Calculated properties

Formula; Symmetry; Case; Theory; Remark; Surface energy γ [J m-2]
orthorhombic Sc3TlO5(101) slab; Pnma; -; DFT-r2SCAN; -; 0.89
rhombohedral ScY3O6(11-23) slab; R-3; -; DFT-r2SCAN; -; 1.40
orthorhombic Fe2BiGdO6(010) slab; Pmc21; -; DFT-r2SCAN; -; 1.05
monoclinic Pd7Fe5(40-1) slab; C2/m; -; DFT-r2SCAN; -; 1.65
tetragonal In4NiMg(001) slab; I4/mcm; nonmagnetic calculation; r2SCAN+rVV10; -; 0.83
BaAg4Cd; P6/mmm; (10-12) surface; DFT-PBEsol; -; 0.62
Heusler AlNbCo2(331) slab; -; -; DFT-r2SCAN; -; 2.87
trigonal ScAgSe2(10-13) slab; P-3m1; -; DFT-r2SCAN; perhaps lowered by a distortion; 0.48